Calculations on Cd3SbI3 [Pm-3m] with PET-OMat-S (machine-learned potential) yield a compression modulus of 31 GPa.

With DFT-r2SCAN, we obtain for KEuP3O9 [P-6c2] an E_above_hull of 38 meV per atom, a cohesive energy of the solid of 5.36 eV per atom and a theoretical density of 3.19 g cm⁻³.

Calculations on the (51-3) surface of Cs3TaSb8 [C2] with r2SCAN+rVV10 yield a surface energy per unit area of 0.2 J/m².

Calculations on SrIr2In2 [I4/mmm] with PBEsol+SOC yield an electron–phonon coupling constant λ of 0.30, a relative contribution of the three lowest phonon branches to λ of 54 %, a critical temperature for superconductivity of 0.00 K, a Tc (anisotropic) of 0.00 K, a renormalized Sommerfeld coefficient γ0(1 + λep) of 6.4 mJ/(K² mol of formula units) and a Fermi-level density of states g(EF) summed over spin of 0.42 per eV per atom.